Simulation summary

According to r²SCAN+D3, 2-MnP4 (space group P-1) has a volume of the conventional unit cell (10 atoms) of 142.7 Å³.
According to r2SCAN meta-GGA, SrPd₂Si₂ (space group I4/mmm, #139) has a volume of the conventional unit cell (10 atoms) of 185.2 Å³ and a volume per atom of 18.52 Å³.
According to PET-MAD-S 1.6 (machine-learned potential), Li3MgRh4Zn4 (space group Cm) has a unit cell volume (24 atoms) of 322.4 Å³.
At the DFT (PBEsol) level, Sc₃Zn₂Ga (space group P4/mmm, #123) shows a unit-cell volume of 108.1 Å³ and a number of atoms in the cell of 6.
At the DFT (PBE) level, Li₂CuSiP (space group Amm2, #38) shows a unit-cell volume (Z = 2) of 142.5 Å³.
At the rev-vdW-DF2 level, ZrTeBrI (space group R3m, #160) shows a unit cell volume (hexagonal axes, Z = 3) of 399.3 Å³ and a volume per atom of 33.27 Å³.
According to r2SCAN meta-GGA, HfTiP₂ (space group P-3m1, #164) has a volume of the conventional unit cell of 134.1 Å³ and a number of atoms in the cell of 8.
At the r²SCAN+SOC level, ZrTi2CdIn2 (space group I4/mmm) shows a cell volume V (Z = 4) of 473.7 Å³.
According to HSEsol, Ta₃Rh (space group Fm-3m, #225) has a unit cell volume of 260.4 Å³ and a number of atoms in the cell of 16.
According to HSE06 hybrid DFT, BeZnGe₂P₂As₂ (space group P1, #1) has a volume of the conventional unit cell (Z = 1) of 159.3 Å³.
At the r2SCAN meta-GGA level, Mg2STe (space group R3m) shows a cell volume (hexagonal axes) of 669.0 Å³, a number of atoms in the cell of 24 and a volume per atom of 27.87 Å³.
According to r²SCAN+D3(BJ), ScSiS₃ (space group R-3, #148) has a volume of the unit cell (hexagonal axes, Z = 6) of 630.7 Å³ and a volume per atom of 21.02 Å³.
According to DFT (PBEsol), AcLaTl₂TeSe₃ (space group Pm, #6) has a unit cell volume (Z = 1) of 265.6 Å³.
According to PET-OMat-S+D3(BJ) (machine-learned potential), Al₄SbAs₃ (space group P-43m, #215) has a unit cell volume of 194.4 Å³ and a number of atoms in the cell of 8.
At the r2SCAN meta-GGA level, Pd₅SnSe₂ (space group I4/mmm, #139) shows a unit cell volume of 299.4 Å³ and a number of formula units Z of 2.
According to DFT (PBEsol), Ir₂Cu₃Al₃ (space group P-6m2, #187) has a unit cell volume (Z = 1) of 115.1 Å³ and a volume per atom of 14.39 Å³.